Computed values

Calculations on cubic TeO2 [Fm-3m, No. 225] with r²SCAN yield a total spin moment of 0.00 μB per formula unit.
With r²SCAN, we obtain for monoclinic VCuTl2O4 [P2_1, No. 4] a net moment per formula unit of 0.00 μB.
Calculations on double perovskite FeSr2SbO6 [P2_1/c, No. 14] with GGA-PBE yield a total spin moment of 0.00 μB/formula unit.
With r²SCAN, we obtain for tuite (Ca3P2O8) a total magnetic moment of 0.00 μB/formula unit.
With r2SCAN+rVV10, we obtain for β-ZnP2 [P2_1/c, No. 14] a net magnetic moment of 0.00 μB per formula unit.
Calculations on tetragonal Ac2LaO4Br [P4/mmm, No. 123] with r2SCAN+rVV10 yield a net moment of 0.00 μB/formula unit.
With r²SCAN, we obtain for monoclinic BaSi2O2N2 [P2_1, No. 4] a net moment of 0.00 μB/formula unit.
Calculations on hexagonal IrMg2Si [P6_3/mmc, No. 194] with r²SCAN yield a magnetic moment per formula unit of 0.00 μB.
With HSE06, we obtain for aragonite-type BaCO3 a magnetic moment of 0.00 μB/formula unit.
With r²SCAN, we obtain for Co2BeSi [Fm-3m] a magnetic moment per formula unit of 0.00 μB.
With GGA-PBEsol, we obtain for trigonal Rh2CaBa3O8 [P-3m1, No. 164] (remark: another spin order may be lower) a magnetic moment of 1.57 μB per formula unit.
With r2SCAN+rVV10, we obtain for monoclinic In2Lu5Te8 [P2/m, No. 10] a total spin moment of 0.00 μB/formula unit.
With r2SCANh, we obtain for cubic PbPdTi [F-43m, No. 216] a net magnetic moment of 0.00 μB per formula unit.
Calculations on trigonal Nb3CaNaTe3O18 [P-3m1, No. 164] with r²SCAN yield a magnetic moment of 0.00 μB/formula unit.
Calculations on Ni3Sn [R-3m] with GGA-PBEsol (remark: another spin order may be lower) yield a net magnetisation per formula unit of 1.03 μ_B.
Calculations on α-Sr2VO4 [I4/mmm] with GGA-PBEsol (remark: other calculations of this phase find no net moment) yield a magnetic moment per formula unit of 0.79 μB.
Calculations on rhombohedral Mn2HfC2 [R-3m, No. 166] with r²SCAN yield a net magnetisation per formula unit of 4.64 μ_B.
Calculations on tetragonal PuNTe [P4/nmm, No. 129] with HSEsol (remark: another spin order may be lower) yield a net magnetisation per formula unit of 3.45 μ_B.
With r²SCAN, we obtain for trigonal Ga3Ni2Li [P-3m1, No. 164] a magnetic moment of 0.00 μB per formula unit.
Calculations on AgCuF3 [P-1] with r²SCAN yield a magnetic moment of 0.00 μB per formula unit.
With r²SCAN, we obtain for Nd32RhBi15Sb16 [Pm-3m] (remark: 4f moments left out) a total spin moment per formula unit of 0.00 μB.
With r2SCAN+rVV10, we obtain for monoclinic WCu3Se5 [C2, No. 5] a total spin moment of 0.00 μB per formula unit.
With r²SCAN, we obtain for tetragonal CuNb2Si2 [P4/mbm, No. 127] a net magnetic moment of 0.00 μB/formula unit.
Calculations on orthorhombic NiCoMn2 [Cmmm, No. 65] with r²SCAN (remark: another spin order may be lower) yield a magnetic moment of 8.48 μB per formula unit.
Calculations on monoclinic V4Fe2O13 [P2_1/c, No. 14] with r2SCAN+U yield a net magnetic moment of 0.00 μB per formula unit.
With PBE+U, we obtain for Li2CrMnO4 [C2/c] a magnetic moment per formula unit of 0.00 μB.
Calculations on L21 InAg2Dy with PBEsol+D3(BJ)+U (remark: doubtful: the cells may be in different spin or electronic states, so their differences needn't come from the stated change; other calculations of this phase find no net moment) yield a total spin moment of 4.91 μB/formula unit.
Calculations on tetragonal ThSe [I4_1md, No. 109] with r2SCAN+rVV10 yield a total magnetic moment of 0.00 μB per formula unit.
With r2SCAN+rVV10, we obtain for ZrAsSe [C2/m] a magnetic moment of 0.00 μB per formula unit.
Calculations on tetragonal Rh2EuSi2 [I4/mmm, No. 139] with r²SCAN yield a magnetic moment per formula unit of 0.00 μB.
Calculations on tetragonal NbTiO4 [P-42_1m, No. 113] with GGA-PBEsol yield a magnetic moment of 0.00 μB per formula unit.
Calculations on hexagonal In2Tl13Nb2S3 [P-6m2, No. 187] with r²SCAN yield a total magnetic moment of 0.00 μB per formula unit.